Simulation summary

2H-gallium antimonide
functional: r2SCAN
conventional cell volume (Z = 2): 115.2 Å³
volume per atom: 28.81 Å³

LiAc2TaO6 in I4/m, #87
functional: r2SCAN
conventional cell volume: 264.6 Å³
number of formula units Z: 2

WFe in Cmmm, #65
functional: EAM (force field)
conventional cell volume: 55.31 Å³
number of atoms in the cell: 4

K2LiFe3Se4 in C2/m, #12
functional: r2SCAN
conventional cell volume: 896.4 Å³
number of formula units Z: 4